With DFT-r2SCAN, we obtain for PdFe₃LiP₁₂ [R3̄] a conventional cell volume (hexagonal axes, 51 atoms) of 719.1 Å³. With PET-MAD-S 1.6 (machine-learned potential), we obtain for Zn₂NbGe [P4/mmm] a cell volume (Z = 1) of 60.74 Å³ and a volume per atom of 15.19 Å³. With r2SCAN+rVV10, we obtain for ZrSr₃O₅ [I4/mcm] a conventional cell volume (36 atoms) of 571.7 Å³ and a volume per atom of 15.88 Å³. With DFT-PBE, we obtain for MgSm₂S₄ [Fd3̄m] a unit cell volume (56 atoms) of 1471 Å³.